Within DFT (PBEsol), Gd2Rh3Al (R-3m) (remark: without LO-TO splitting) is found to have a highest zone-center phonon of 379 cm⁻¹.
BaAc2ZnO5 (I4/mcm) was studied in DFT (r2SCAN), where its electrons per atom (filled shells, Ba 5p) equals 5.9, its band centre from the valence band top (filled shells, Ba 5p) equals -11.38 eV, its electrons per atom (filled shells, Zn 3d) equals 9.9, its band centre from the valence band top (filled shells, Zn 3d) equals -4.76 eV, its electrons per atom (filled shells, Ac 6d) equals 1.1 and its band centre from the valence band top (filled shells, Ac 6d) equals -2.19 eV.
LiAg7Cr8Zr8S32 (Fmm2) was studied in DFT (r2SCAN), where its shear modulus equals 27 GPa and its Young's modulus equals 71 GPa.
Within HSE06+SOC, positive charge carriers (holes) in Ca3AlAs3 (Pnma) is found to have a highest power factor over relaxation time (with a coefficient of at least 100 microvolt per K, 300 K) of 3.8 ×10¹⁰ W/(m K² s).